First-principles data

We ran r2SCAN+rVV10 on C₁₄H₂₈CoN₂O₁₆P₄ [P-1, no. 2] and found that its main component Vzz of the EFG tensor at N is 2.52 ×10²¹ V/m², its N-site field-gradient asymmetry parameter is 0.64, its N quadrupolar coupling magnitude is 1.24 MHz, its highest pure quadrupole resonance frequency of nitrogen is 1.13 MHz, its main component Vzz of the EFG tensor at Co is 10.3 ×10²¹ V/m² and its Co-site field-gradient asymmetry parameter is 0.47.

When the Cu self-interstitial (Cuᵢ) in Cu₃PSe₃S [Cm, no. 8] is calculated with DD-RSH-CAM, the (+/0) charge transition level above the VBM is 1.27 eV and the (+/0) charge transition level below the CBM is 0.03 eV.

We ran hybrid DFT (HSE06) on Cr substituting for Mg (Cr_Mg) in BaMg₅As₄ [P-3m1, no. 164] (Wyckoff 2d, x = 1/3, y = 2/3, z = 0.21) and found that its (+/0) charge transition level above the VBM is 0.23 eV, its (+/0) charge transition level below the CBM is 1.15 eV, its (0/-) charge transition level above the VBM is 0.80 eV and its (0/-) charge transition level below the CBM is 0.58 eV.

We ran DFT (r2SCAN) on Ba2Zn2O2TeSe [P3m1] and found that its E above hull is 43 meV/atom, its cohesive energy is 4.09 eV atom⁻¹, its ρ is 5.47 g cm⁻³ and its formation energy with SOC is -1.900 eV atom⁻¹.

When a (101) slab of Ba₃TiO₅ [I4/mcm, no. 140] is calculated with DFT (r2SCAN) (remark: may be polar), the E_surf is 0.93 J/m2.

We ran r2SCAN+rVV10 on Ir(001) on PbO(001) (remark: this method failed a lab check: a work of adhesion's change between two substrates) and found that its work of separation is 1.54 J/m2, its adhesion energy Wad (capped at twice the metal's surface energy) is 1.54 J/m2 and its contact angle (CA) is 125 deg.

When the Ca self-interstitial (Caᵢ) in CaFe2O4-type CaCo₂O₄ (growth conditions giving the lowest defect formation energy) is calculated with r2SCAN with HSE06 band edges (remark: further charges may be stable), the defect formation energy at mid-gap is 7.96 eV.

We ran r2SCAN + spin-orbit coupling on low-temperature phase MnBi [P6₃/mmc, no. 194] and found that its BH_max limit is 179 kJ/m³ and its total spin magnetisation (μ₀M_spin) is 0.95 T. Experiment gives it a saturation magnetisation of 0.848 T (0 K).

When a W vacancy (V_W) in alpha-La₂WO₆ (position 2a, x/a = 0, y/b = 0.25, z/c = 0.52) is calculated with r2SCAN with HSE06 band edges, the (2-/4-) charge transition level above the VBM is 2.20 eV, the (2-/4-) charge transition level below the CBM is 2.14 eV, the (4-/6-) charge transition level above the VBM is 2.89 eV and the (4-/6-) charge transition level below the CBM is 1.45 eV.

When Ti3VC2 [R-3m] (on the lattice of Ti3TaC2) is calculated with hybrid DFT (HSE06), the N(E) within ~0.4 eV of EF is 0.509 states/eV per atom.

We ran vdW-DF-C09 on CoPt₅ [P4/mmm, no. 123] (remark: doubtful: it includes the strain energy of another functional's geometry) and found that its enthalpy of formation is -0.04 eV atom⁻¹.

When Cs₂KInSb₂ [Ibam, no. 72] is calculated with r2SCAN+rVV10, the In 5p electron count per atom (filled states) is 1.9, the Sb 5s electron count per atom (filled states) is 1.7, the mean energy of the filled antimony 5s states measured from the valence band edge is -8.04 eV, the Sb 5p electron count per atom (filled states) is 4.2 and the mean energy of the filled antimony 5p states measured from the valence band edge is -1.03 eV.

When Fe2N [P-1] is calculated with DFT (r2SCAN), the d(log moment)/d(log volume) is 0.75 and the B is 169 GPa. When Fe2N (ζ, Pbcn) is measured, the bulk modulus is 162 GPa.

We ran PET-MAD-S 1.6+D3(BJ) (machine-learned potential) on YPdAs [F-43m, no. 216] (using the YPdSb cell parameters) and found that its lowest ω_opt(Γ) (< 0 if imaginary) is 115.9 1/cm.

We ran DFT (r2SCAN) on SrCuGa₃ [I4mm, no. 107] and found that its bare Drude plasma energy is 6.20 eV, its lowest unscreened intraband plasma energy over electric-field directions is 5.66 eV, its energy of the lowest plasmon mode is 12.87 eV, its −ε1/ε2 at 633 nm is 0.84, its solar-weighted absorptance of an optically thick sample is 35 % and its fraction of daylight transmitted by a 10-nm-thick film is 32 %.

We ran DFT (r2SCAN) on Mg₃Ag₇Ga₂ [I4/mmm, no. 139] and found that its interband part of Im ε(ω) at a photon energy of 0.5 eV is 93, its interband part of Im ε(ω) at a photon energy of 0.75 eV is 43, its interband part of Im ε(ω) at a photon energy of 1 eV is 17, its interband part of Im ε(ω) at a photon energy of 1.25 eV is 15, its interband part of Im ε(ω) at a photon energy of 1.5 eV is 15 and its interband part of Im ε(ω) at a photon energy of 2 eV is 14.